Computed values

r2SCAN+rVV10 gives Sr6Se5S (C2/m) a cell volume V (24 atoms) of 716.6 Å³ and a volume per atom of 29.86 Å³.